crystal	space group	functional	result
WMo3N4	P-6m2, No. 187	MACE-MPA-0 (machine-learned potential)	unit cell volume 79.51 Å³; number of formula units Z 1
lithium bismuthate (LiBiO3)	C2/m, No. 12	r²SCAN+rVV10	unit cell volume (40 atoms) 509.2 Å³
In2WO6	P321	DFT-r2SCAN	unit cell volume (27 atoms) 331.3 Å³; volume per atom 12.27 Å³
Co3Al2	R-3m, No. 166	DFT-PBEsol	unit cell volume (hexagonal axes) 370.2 Å³; number of formula units Z 6
GdScS3	Pnma, No. 62	rev-vdW-DF2	unit cell volume 424.2 Å³; number of atoms in the cell 20
NiV2O4	Imma, No. 74	DFT-r2SCAN	unit cell volume 289.2 Å³; number of atoms in the cell 28
Ca2CdZnSe4	Pmm2, No. 25	DFT-PBEsol	unit cell volume 236.5 Å³; number of formula units Z 1
CePt4B	P6/mmm, No. 191	DFT-r2SCAN	unit cell volume 198.2 Å³; number of formula units Z 2
Al3Ga3As4Sb2	Cm, No. 8	PET-OMAD-S+D3(BJ) (machine-learned potential)	unit cell volume 573.8 Å³; number of formula units Z 2
Co2AlGe2	P-3m1, No. 164	DFT-r2SCAN	unit cell volume 66.10 Å³; number of formula units Z 1
YNiAu4	F-43m, No. 216	r²SCAN-L	unit cell volume 461.9 Å³; number of formula units Z 4
ordered GaTe0.5S0.5	R3m, No. 160	PBEsol+D3	unit cell volume (hexagonal axes, 12 atoms) 303.8 Å³; volume per atom 25.32 Å³
Pb3SnSe3S	Cm	DFT-r2SCAN	unit cell volume 454.3 Å³; number of atoms in the cell 16
Mn2Pd4GaSb	R-3m, No. 166	DFT-r2SCAN	unit cell volume (hexagonal axes) 376.1 Å³; number of atoms in the cell 24
TbPtSn	Pnma, No. 62	DFT-r2SCAN	unit cell volume (Z = 4) 262.7 Å³
YSc2AlN4	I4/mmm, No. 139	DFT-PBEsol	unit cell volume 182.8 Å³; number of atoms in the cell 16; volume per atom 11.42 Å³
Tl2AgFeF6	Fm-3m	r²SCAN+rVV10	unit cell volume (40 atoms) 633.2 Å³; volume per atom 15.83 Å³
elemental sulfur (S)	Cmcm, No. 63	r²SCAN+D3(BJ)	unit cell volume (8 atoms) 189.9 Å³; volume per atom 23.74 Å³
manganese monogermanide (MnGe)	P6/mmm, No. 191	DFT-r2SCAN	unit cell volume (Z = 3) 91.32 Å³
Hf2Os4InSb	P4/mmm, No. 123	DFT-r2SCAN	unit cell volume (8 atoms) 133.5 Å³; volume per atom 16.69 Å³
CrMn2Si	Fm-3m, No. 225	DFT-PBEsol	unit cell volume (Z = 4) 169.5 Å³
CaYPd6	P4/mmm	DFT-r2SCAN	unit cell volume (Z = 1) 137.3 Å³
TlMg3In5Te12	I-4, No. 82	r²SCAN+rVV10	unit cell volume (42 atoms) 1481 Å³
La3Ir4Ge4	Immm, No. 71	r²SCAN+rVV10	unit cell volume 447.3 Å³; number of atoms in the cell 22